First-principles data

AsO4Sc (space group P2/c) by DFT-r2SCAN => total magnetic moment per formula unit 0.00 μB
S2Sc3Se (space group C2/m) by r2SCAN+rVV10 => net moment 0.00 μB/formula unit
Mn2Co4SiAs (space group P21/m) by DFT-r2SCAN => total spin moment 11.49 μB/formula unit
As3Fe12P4 (space group P-6) by DFT-PBE (remark: another spin order may be lower) => net moment 13.9 μB/formula unit
Cd3Mg2O6Zn (space group C2/m) by DFT-r2SCAN => magnetic moment 0.00 μB per formula unit
YRh2Si (space group R-3m) by r2SCAN+rVV10 => magnetic moment 0.00 μB per formula unit
Mn2CoAl2B2 (space group Cmmm) by HSE12s (remark: doubtful: the run may have ended in a false, metastable or unconverged electronic or spin state; other calculations of this phase find no net moment) => net moment 3.24 μB/formula unit
In7MoSb16Sn4Zn4 (space group P-4) by r2SCAN+rVV10 => magnetic moment 2.98 μB per formula unit
MoZn3Zr4 (space group Im-3m) by DFT-r2SCAN => net moment per formula unit 0.00 μB
NbNi4B2 (space group Cmmm) by DFT-r2SCAN => total magnetic moment per formula unit 0.65 μB
K6LiMg4AlSb2As4 (space group C222) by r2SCAN+rVV10 => net moment per formula unit 0.00 μB
KSiSrTe3 (space group C2/m) by DFT-r2SCAN => magnetic moment 0.00 μB per formula unit
GdIrO3 (space group Pnma) by DFT-r2SCAN => net moment per formula unit 0.00 μB
AsSU (space group P4/nmm) by OFR2 => total magnetic moment 2.32 μB/formula unit
Fe4InTi (space group F-43m) by WC (remark: doubtful) => net moment m per formula unit 5.89 Bohr magnetons
C3N3V8Zn2 (space group P-3m1) by DFT-r2SCAN => net magnetic moment 0.00 μB per formula unit
P4O6 (space group Cmcm) by DFT-r2SCAN => total magnetic moment 0.00 μB/formula unit
Cs4TeI2 (space group I4/mmm) by r2SCAN+rVV10 => total magnetic moment 0.00 μB per formula unit
As2BeCa (space group P4/nmm) by r2SCAN+rVV10 => net moment 0.00 μB/formula unit
CoMnO2 (space group R-3m) by DFT-PBE (remark: other calculations of this phase find no net moment) => net moment m per formula unit 2.0 Bohr magnetons
VCr2CoRh4 (space group I4/mmm) by DFT-r2SCAN (remark: doubtful; another spin order may be lower) => total spin moment per formula unit 4.93 μB
S2Sc5Se6 (space group R-3m) by r2SCAN+rVV10 => M_tot 0.00 μB per formula unit
C5HfTa5 (space group Cm) by DFT-r2SCAN => magnetic moment 0.00 μB per formula unit
AlGaO3 (space group Pnma) by r2SCAN+rVV10 => net moment per formula unit 0.00 μB